When orthorhombic Cr5C4N in Amm2, #38 is calculated with GGA-PBEsol, the cell volume V is 159.4 Å³ and the number of formula units Z is 2.
When tetragonal CuTi2Hf in P4/mmm, #123 is calculated with r²SCAN, the cell volume V (Z = 1) is 68.12 Å³.
When monoclinic LaSBr (lanthanum sulfide bromide) in P21/c, #14 is calculated with r²SCAN, the cell volume V is 361.6 Å³ and the number of formula units Z is 4.
We ran GGA-PBEsol on monoclinic InCu5 in C2/m, #12 and found that its cell volume V (Z = 2) is 154.5 Å³.
When orthorhombic AgKO2 in Cmcm, #63 is calculated with GGA-PBEsol, the cell volume V (Z = 4) is 299.9 Å³.
When orthorhombic NiZnF4 in Cmmm, #65 is calculated with r²SCAN, the cell volume V (Z = 2) is 135.5 Å³.
We ran PBE+D3(BJ) on hexagonal MoWTe4 in P-6m2, #187 and found that its cell volume V is 145.2 Å³ and its number of formula units Z is 1.
When perovskite potassium cobalt fluoride is calculated with HSEsol, the cell volume V is 65.25 Å³ and the number of formula units Z is 1.
We ran MACE-MPA-0+D3(BJ) (machine-learned potential) on trigonal MoSSe in P-3m1, #164 and found that its cell volume V (6 atoms) is 114.1 Å³.
When tetragonal Ga4Rh5Nb in P4/mmm, #123 is calculated with r²SCAN, the cell volume V (Z = 1) is 139.3 Å³.
We ran rev-vdW-DF2 on trigonal ordered ZrS0.8Se1.2 in P3m1, #156 and found that its cell volume V is 360.7 Å³ and its number of atoms in the cell is 15.
When Sc2CuAl3 in Cm is calculated with HSE12s, the cell volume V (Z = 2) is 214.3 Å³.
When 10H-lead iodide is calculated with PBE+D3(BJ), the cell volume V is 628.2 Å³, the number of atoms in the cell is 15 and the volume per atom is 41.88 Å³.
We ran SCAN+rVV10 on orthorhombic WMoGe4 in Cmmm, #65 and found that its cell volume V is 177.2 Å³ and its number of formula units Z is 2.
When rhombohedral Ni3O2 in R-3m, #166 is calculated with GGA-PBEsol, the cell volume V (hexagonal axes, Z = 3) is 161.8 Å³.
We ran r²SCAN on rhombohedral B3PO3 in R3, #146 and found that its cell volume V (hexagonal axes, 21 atoms) is 286.0 Å³.